DFT results

Calculations on the YBO2Te (110) surface (Cmc21, orthorhombic) (Te termination above Y) with r2SCAN meta-GGA yield a surface energy per unit area of 0.4 J/m^2.
Calculations on MgIn8Sn2 (P4/mmm, tetragonal) with r2SCAN meta-GGA yield a volume-normalized absorption cross section of a small nanosphere in water (400–700 nm) of 4.4 μm²/μm³ and a volume-normalized absorption cross section of a small nanosphere in water (700–1350 nm) of 1.2 μm²/μm³.
Calculations on Cu3Au-type VIr3 with r2SCAN meta-GGA yield an optical dielectric constant (real part, 633 nm) of -0.78 and an optical dielectric constant (imaginary part, 633 nm) of 44.
With r2SCAN meta-GGA, we obtain for Sc6SbAs5 (C2/m, monoclinic) a shear elastic modulus of 56.0 GPa, an elastic modulus of 138 GPa, a ν of 0.24, a mass density of 4.98 g/cm³, a bulk modulus under hydrostatic loading of 87.3 GPa and a universal anisotropy factor A_U of 0.45.
With r2SCAN meta-GGA, we obtain for Hf6C5O (C2/m, monoclinic) a mass density of 12.81 g/cm³, an E_hull (compound itself excluded from the hull) of -4 meV atom⁻¹, an atomization energy per atom of 8.01 eV atom⁻¹ and a density of states at the Fermi level of 0.18 per eV per atom.
With r2SCAN meta-GGA, we obtain for Ti3WZn2 (P4/mmm, tetragonal) a total DOS at the Fermi energy calculated with SOC of 0.72 per eV per atom and an atomization energy per atom with SOC of 4.25 eV atom⁻¹.
Calculations on K2Li2PuO4 (C2/m, monoclinic) with r2SCAN meta-GGA yield an enthalpy of formation of -2.4 eV atom⁻¹.
With RPA@r2SCAN, we obtain for V2IrRh5 (I4/mmm, tetragonal) an alloy formation enthalpy from the Pm-3m parent compounds VIr3 and VRh3 of -43.54 meV atom⁻¹.
Calculations on titanium monosulfide (P4/nmm, tetragonal) with r2SCAN+rVV10 yield a net magnetization of 0.0 μB per atom.
Calculations on UReB3 (P63/mmc, hexagonal) with optB88-vdW yield a density of states within about 0.4 eV of the Fermi energy of 0.802 states/eV per atom.
With r2SCAN+SOC, we obtain for beta-AgVO3 (Cm) (remark: The holes are so heavy that they may hop rather than move in bands, which the calculation assumes) a thermopower S (undoped, T = 900 K) of -319 μV/K.
Calculations on the ScBeSi (11-24) surface (P63/mmc, hexagonal) with r2SCAN+rVV10 yield a surface energy per unit area of 2.0 J/m^2.
With r2SCAN meta-GGA, we obtain for the 119Sn Mössbauer parameters of LaNiPtSn2 (P4/nmm, tetragonal) an average isomer shift relative to CaSnO3 or SnO2 of 1.69 mm/s.
Calculations on Zr6Pd7Ga16 (Fm-3m) with r2SCAN meta-GGA yield a plasma energy ħω_p of 2.71 eV, a root mean square (RMS) electron velocity on the Fermi surface of 3.19 ×10⁵ m/s and a ρλ of 25.9 ×10⁻¹⁶ Ω m².
With SevenNet-l3i5 (machine-learned potential), we obtain for CaNi4O8 (R-3m, rhombohedral) (+1.5% biaxial strain in the (0001) plane) (remark: without LO-TO splitting) a maximum zone-center phonon frequency (no LO-TO splitting) of 543 1/cm.
With r2SCAN+U, we obtain for Rb4U3NbO12 (Im-3m, cubic) an energy above hull (E_hull) of 27 meV atom⁻¹ and a mass density of 7.18 g/cm³.
With DFT (PBEsol), we obtain for calcium telluride (P63/mmc, hexagonal) (at 1.5 GPa, started as NiAs type) a minimum optical phonon frequency ω_min at the Γ point (imaginary modes negative) of 89.39 1/cm, a mean high-frequency relative permittivity of 6.970, a mean long-wavelength refractive index of 2.640 and a n_e − n_o of -0.003.
Calculations on Sr2MnPd3As4 (P-4m2, tetragonal) with r2SCAN meta-GGA yield a mean atomic volume of 20 Å3/atom.
With r2SCAN+U, we obtain for vanadium sesquioxide (P1, triclinic) a spacing between the uppermost valence band and the next one of like spin of 0.01 eV.
Calculations on La2AgO4 (P21/c, monoclinic) with r2SCAN meta-GGA yield an enthalpy of formation of -2.5 eV atom⁻¹.
With r2SCAN+rVV10, we obtain for NdTe2Se (Cmcm, orthorhombic) (remark: 4f levels left out) a calculated band-gap energy of 0.0 eV.
With r2SCAN meta-GGA, we obtain for trimanganese carbide (Cmcm, orthorhombic) a shear elastic modulus of 76.8 GPa, an elastic modulus of 187 GPa, a ν of 0.22, a mass density of 6.90 g/cm³, a bulk modulus under hydrostatic loading of 107 GPa and a universal anisotropy factor A_U of 0.94. Experimentally, Mn3C (Pnma) has a density of 7.53 g/cm³ (X-ray).
With r2SCAN+rVV10, we obtain for Ga2SeS (P-3m1) a pressure derivative of the band gap of -161 meV/GPa, a calculated band gap volume deformation potential of 4.53 eV, a calculated dE_g^dir/d ln V of 0.74 eV and a bulk modulus under hydrostatic loading of 28.2 GPa.
With HSE06 hybrid DFT, we obtain for Al substituting for Si at the PtSi(110)/Si(111) interface (1.3×10¹⁴ per cm²) (remark: an idealized interface; the same calculation in r2SCAN failed its lab check) a segregation energy from bulk Si of -2.05 eV, an interfacial segregation energy relative to bulk PtSi of 0.17 eV, a transfer energy from bulk Si to bulk PtSi of -2.23 eV and a change in the conduction-band Schottky barrier with dopant segregation (doped − undoped) of 0.08 eV.